DFT results

GGA-PBEsol run on Mg2V2O7 (magnesium pyrovanadate) (C2/m, No. 12) finished: cell volume (Z = 2) = 264.6 Å³
GGA-PBEsol run on Cs3VO4 (Imm2) finished: cell volume = 372.3 Å³, number of atoms in the cell = 16, volume per atom = 23.27 Å³
r²SCAN run on Ni5Al (Pmmn, No. 59) finished: cell volume = 129.8 Å³, number of atoms in the cell = 12
GGA-PBEsol run on MoRh2 (Cmcm, No. 63) finished: cell volume (Z = 4) = 167.5 Å³, volume per atom = 13.96 Å³
r²SCAN run on La3Pd4 (R-3, No. 148) finished: cell volume (hexagonal axes) = 986.6 Å³, number of atoms in the cell = 42
r²SCAN run on AgIr2O6 (P-31m, No. 162) finished: cell volume (9 atoms) = 108.9 Å³, volume per atom = 12.10 Å³
PET-MAD-S 1.6 (machine-learned potential) run on AgZn2Ga (R3m, No. 160) finished: cell volume (hexagonal axes, Z = 3) = 189.2 Å³, volume per atom = 15.77 Å³
r²SCAN+rVV10 run on hcp Al (P63/mmc) finished: cell volume (2 atoms) = 31.83 Å³, volume per atom = 15.91 Å³
AM05 run on Ba2Sr2Bi2O (I4/mmm) finished: cell volume (Z = 2) = 482.0 Å³, volume per atom = 34.43 Å³
r²SCAN run on LaRhAl4Si2 (P4/mmm) finished: cell volume (8 atoms) = 145.1 Å³
GGA-PBEsol run on BaSrO4 (C2/m) finished: cell volume = 185.2 Å³, number of formula units Z = 2, volume per atom = 15.43 Å³
r²SCAN run on Cd2Mg2STe2Se (Amm2, No. 38) finished: cell volume (16 atoms) = 477.5 Å³
GGA-PBEsol run on WFe2Al (Fm-3m, No. 225) (remark: not the ground state) finished: cell volume (Z = 4) = 194.5 Å³, volume per atom = 12.16 Å³
PET-OMAD-S (machine-learned potential) run on Ta5Ge3 (I4/mcm) finished: cell volume = 520.8 Å³, number of formula units Z = 4
r²SCAN+rVV10 run on MgSnGe2O6 (R3) finished: cell volume (hexagonal axes, Z = 3) = 406.0 Å³
r²SCAN run on VP4 (vanadium tetraphosphide) (C2/m, No. 12) finished: cell volume (Z = 2) = 155.9 Å³, volume per atom = 15.59 Å³
MACE-MPA-0 (machine-learned potential) run on RbAu (rubidium auride) (Pm-3m, No. 221) finished: cell volume = 72.97 Å³, number of atoms in the cell = 2, volume per atom = 36.49 Å³
MACE-MPA-0 (machine-learned potential) run on Pt2ZnSi (P2_1/m, No. 11) finished: cell volume (Z = 2) = 127.3 Å³
r²SCAN run on BaCaNb2O6 (Amm2, No. 38) finished: cell volume = 266.1 Å³, number of atoms in the cell = 20, volume per atom = 13.30 Å³
vdW-DF-cx run on GeSiO4 (Cmmm, No. 65) finished: cell volume = 106.1 Å³, number of formula units Z = 2
LDA run on Ge2Sb2Se5 (Cm, No. 8) finished: cell volume = 442.4 Å³, number of atoms in the cell = 18
GGA-PBEsol run on Rb2MgZn2Se4 (C2/m, No. 12) finished: cell volume = 462.8 Å³, number of formula units Z = 2
PBE+D3(BJ) run on 1T-SnSe2 (P-3m1) finished: cell volume = 76.73 Å³, number of atoms in the cell = 3, volume per atom = 25.58 Å³
PBE+D3(BJ) run on 2H-tin(IV) sulfide (P-3m1, No. 164) finished: cell volume (3 atoms) = 67.54 Å³